DFT results

With r²SCAN, we obtain for tetragonal Ba<sub>5</sub>Ag (P4/mmm) a logarithmic derivative of the magnetic moment with respect to volume of 0.02 and an inverse volume compressibility of 11.0 GPa.
With r2SCAN+U, we obtain for monoclinic La<sub>2</sub>NiRhO<sub>6</sub> (C2/m) a logarithmic derivative of the magnetic moment with respect to volume of 0.03 and an inverse volume compressibility of 169 GPa.
With r²SCAN, we obtain for monoclinic Ti<sub>4</sub>BBi (P2<sub>1</sub>/m) a logarithmic derivative of the magnetic moment with respect to volume of 2.31 and an inverse volume compressibility of 110 GPa.
With r²SCAN, we obtain for monoclinic Zr<sub>2</sub>Fe<sub>2</sub>Ni<sub>5</sub> (C2/m) a logarithmic derivative of the magnetic moment with respect to volume of 1.09 and an inverse volume compressibility of 174 GPa.
Calculations on tetragonal Ca<sub>2</sub>Ni<sub>7</sub>InP<sub>3</sub> (I-4m2) with r²SCAN yield a logarithmic derivative of the magnetic moment with respect to volume of 3.57 and an inverse volume compressibility of 137 GPa.
Calculations on Sr3Zn4Ga2 (C2/m) with r²SCAN yield a logarithmic derivative of the magnetic moment with respect to volume of 1.05 and an inverse volume compressibility of 42.2 GPa.
With r²SCAN, we obtain for orthorhombic Fe<sub>5</sub>Ga (Cmmm) a logarithmic derivative of the magnetic moment with respect to volume of 0.62 and an inverse volume compressibility of 158 GPa.
Calculations on monoclinic SrNiTiS<sub>3</sub> (P2<sub>1</sub>/m) with r²SCAN yield a logarithmic derivative of the magnetic moment with respect to volume of 5.74 and an inverse volume compressibility of 71.9 GPa.
With r²SCAN, we obtain for FeNiPd4 (C2/m) a logarithmic derivative of the magnetic moment with respect to volume of 0.19 and an inverse volume compressibility of 178 GPa.
With r²SCAN, we obtain for Sc3Mn2RhGe3 (Amm2) a logarithmic derivative of the magnetic moment with respect to volume of 0.68 and an inverse volume compressibility of 106 GPa.
With r²SCAN, we obtain for tetragonal V<sub>3</sub>Mo<sub>2</sub>Al (P4/mmm) a logarithmic derivative of the magnetic moment with respect to volume of 4.86 and an inverse volume compressibility of 176 GPa.
With r²SCAN, we obtain for hexagonal Nb<sub>2</sub>MoB<sub>6</sub> (P6/mmm) a logarithmic derivative of the magnetic moment with respect to volume of 4.04 and an inverse volume compressibility of 296 GPa.
With r²SCAN, we obtain for cubic SrY<sub>7</sub> (Fm-3m) a logarithmic derivative of the magnetic moment with respect to volume of 1.08 and an inverse volume compressibility of 33.4 GPa.
Calculations on tetragonal ordered TiCoCuGa<sub>0.5</sub>Al<sub>0.5</sub> (P-4m2) with r²SCAN yield a logarithmic derivative of the magnetic moment with respect to volume of 1.51 and an inverse volume compressibility of 155 GPa.
With r²SCAN, we obtain for triclinic Ag<sub>6</sub>BiF<sub>12</sub> (P-1) a logarithmic derivative of the magnetic moment with respect to volume of -0.16 and an inverse volume compressibility of 50.4 GPa.
With r²SCAN, we obtain for orthorhombic La<sub>2</sub>Fe<sub>2</sub>In (Immm) a logarithmic derivative of the magnetic moment with respect to volume of 0.80 and an inverse volume compressibility of 55.9 GPa.
Calculations on V4Cr3Rh (P4/mmm) with r²SCAN yield a logarithmic derivative of the magnetic moment with respect to volume of 4.71 and an inverse volume compressibility of 149 GPa.
Calculations on EuRu2Ge2 (I4/mmm) with r²SCAN yield a logarithmic derivative of the magnetic moment with respect to volume of 0.02 and an inverse volume compressibility of 105 GPa.
Calculations on rhombohedral Ca<sub>2</sub>CuSi (R3m) with r2SCAN+rVV10 yield a logarithmic derivative of the magnetic moment with respect to volume of -5.74 and an inverse volume compressibility of 32.1 GPa.
Calculations on tetragonal Mg<sub>2</sub>NiPd (P4/mmm) with r²SCAN yield a logarithmic derivative of the magnetic moment with respect to volume of 2.54 and an inverse volume compressibility of 98.6 GPa.
With r²SCAN, we obtain for tetragonal BaMnRhAs<sub>2</sub> (I-4m2) a logarithmic derivative of the magnetic moment with respect to volume of 0.45 and an inverse volume compressibility of 64.8 GPa.
Calculations on Y2ZrZn3 (P-3m1) with r²SCAN yield a logarithmic derivative of the magnetic moment with respect to volume of 1.29 and an inverse volume compressibility of 75.5 GPa.
With r²SCAN, we obtain for tetragonal CaMnCoSi<sub>2</sub> (I-4m2) a logarithmic derivative of the magnetic moment with respect to volume of 2.44 and an inverse volume compressibility of 86.4 GPa.
Calculations on orthorhombic Co<sub>2</sub>CuGe<sub>2</sub> (Pmma) with r²SCAN yield a logarithmic derivative of the magnetic moment with respect to volume of 3.50 and an inverse volume compressibility of 173 GPa.
With r²SCAN, we obtain for orthorhombic CrSn<sub>2</sub> (Fddd) a logarithmic derivative of the magnetic moment with respect to volume of 0.91 and an inverse volume compressibility of 55.5 GPa.
With r²SCAN, we obtain for rhombohedral LaCo<sub>12</sub>B<sub>6</sub> (R-3m) a logarithmic derivative of the magnetic moment with respect to volume of 1.60 and an inverse volume compressibility of 212 GPa.
With r²SCAN, we obtain for hexagonal GdNiZn (P-62m) a logarithmic derivative of the magnetic moment with respect to volume of 0.06 and an inverse volume compressibility of 90.5 GPa.
With r²SCAN, we obtain for orthorhombic V<sub>15</sub>Mn (Cmmm) a logarithmic derivative of the magnetic moment with respect to volume of 11.1 and an inverse volume compressibility of 150 GPa.
Calculations on CoIrSb2 (P-3m1) with r²SCAN yield a logarithmic derivative of the magnetic moment with respect to volume of 15.9 and an inverse volume compressibility of 119 GPa.
Calculations on triclinic MnPdO<sub>6</sub> (P1) with r2SCAN+rVV10 yield a logarithmic derivative of the magnetic moment with respect to volume of 0.15 and an inverse volume compressibility of 41.9 GPa.
With r²SCAN, we obtain for CrNi9In2 (P4/mmm) a logarithmic derivative of the magnetic moment with respect to volume of 2.54 and an inverse volume compressibility of 179 GPa.
With r²SCAN, we obtain for Heusler Ni2MnSb (Fm-3m) a logarithmic derivative of the magnetic moment with respect to volume of 0.50 and an inverse volume compressibility of 149 GPa.